## sodium cerium chloride Na2CeCl5 in Cmcm, #63
r2SCAN+U results
electron mass (along a): 36 m_e

## MgPaSbO$_6$ in P$\bar{3}$1c, trigonal
r2SCAN results
electron mass (in the ab plane): 11 m_e
electron mass (along c): 4.3 m_e

## BiCuGe$_2$S$_6$ in C2/c, monoclinic
r2SCAN results
electron mass (at 19° from the normal to the bc plane): 0.39 m_e
electron mass (at 19° from c): 0.56 m_e
electron mass (along b): 0.62 m_e

## Tl$_3$Y$_2$CrS$_6$ in C2/m, monoclinic
r2SCAN results
electron mass (along c): 2.0 m_e
electron mass (along b): 2.2 m_e
electron mass (normal to the bc plane): 2.8 m_e

## C$_2$H$_5$N$_4$O$_3$PZn in P2$_1$/c, monoclinic
r2SCAN+rVV10 results
electron mass (along b): 5.4 m_e
electron mass (at 10° from a): 10 m_e
electron mass (at 10° from the normal to the ab plane): 39 m_e

## C$_7$H$_3$Cl$_2$N in C2/m, monoclinic
r2SCAN+rVV10 results
electron mass (along c): 2.5 m_e
electron mass (along b): 12 m_e
electron mass (normal to the bc plane): 12 m_e

## MgV$_2$Br$_6$ in C2/m, monoclinic
r2SCAN+U+rVV10 results
electron mass (along b): 1.5 m_e
electron mass (at 2° from a): 2.9 m_e
electron mass (at 2° from the normal to the ab plane): 39 m_e

## C15H22O in P21
r2SCAN+rVV10 results
electron mass (along a): 14 m_e
electron mass (along b): 35 m_e

## LiTl2AgTe4 in I-4
r2SCAN+rVV10 results
electron mass (in the ab plane): 0.081 m_e
electron mass (along c): 0.095 m_e

## NiRhF$_4$ in P$\bar{1}$, triclinic
r2SCAN+U results
electron mass (at 29° from [11−1]): 1.3 m_e
electron mass (at 12° from [011]): 3.7 m_e
electron mass (at 11° from [1−11]): 15 m_e

## AgSnGeO5 in C2/c
r2SCAN results
electron mass (at 3° from the normal to the bc plane): 7.3 m_e
electron mass (along b): 8.4 m_e
electron mass (at 3° from c): 29 m_e

## V2O3 in P-1
r2SCAN+U results
electron mass (at 23° from [110]): 5.9 m_e
electron mass (at 4° from [101]): 18 m_e

## Cu2HfTe3 in C2/m
r2SCAN results
electron mass (along b): 0.27 m_e
electron mass (at 12° from [101]): 1.5 m_e
electron mass (at 23° from c): 3.3 m_e

## BaInAlF$_6$ in P3m1, trigonal
r2SCAN results
electron mass (in the ab plane): 1.6 m_e
electron mass (along c): 0.67 m_e

## C12H12NaO12Sm in C2221
r2SCAN+rVV10 results
electron mass (along c): 1.8 m_e
electron mass (along a): 3.4 m_e

## WO$_2$IBr in Cc, monoclinic
r2SCAN+rVV10 results
electron mass (along c): 0.26 m_e
electron mass (along b): 0.35 m_e

## Cu$_2$ZnF$_8$ in P2$_1$/c, monoclinic
r2SCAN results
electron mass (at 27° from [101]): 0.96 m_e
electron mass (at 12° from [10−1]): 1.7 m_e
electron mass (along b): 15 m_e

## La$_2$GeNbN$_5$ in Cmc2$_1$, orthorhombic
r2SCAN results
electron mass (along a): 0.31 m_e
electron mass (along c): 0.72 m_e
electron mass (along b): 1.1 m_e

## La$_2$ICl$_5$ in Pm, monoclinic
r2SCAN+rVV10 results
electron mass (along [101]): 25 m_e
electron mass (at 2° from [10−1]): 39 m_e

## NaLiNpSe$_3$ in P2$_1$/m, monoclinic
r2SCAN+rVV10 results
electron mass (along b): 4.6 m_e
electron mass (along [101]): 36 m_e

## Rb$_3$Au$_3$Bi$_2$ in R$\bar{3}$m, rhombohedral
r2SCAN+rVV10 results
electron mass (in the ab plane): 0.20 m_e
electron mass (along c): 1.4 m_e

## Mg$_3$VN$_3$ in Cmcm, orthorhombic
r2SCAN results
electron mass (along c): 0.094 m_e
electron mass (along a): 1.0 m_e
electron mass (along b): 2.2 m_e

## Ag5SbS4 in Cmc21
r2SCAN results
electron mass (along c): 0.24 m_e
electron mass (along a): 0.25 m_e
electron mass (along b): 0.39 m_e

## Fr$_2$ICl in R$\bar{3}$m, rhombohedral
r2SCAN+rVV10 results
electron mass (in the ab plane): 0.35 m_e
electron mass (along c): 0.33 m_e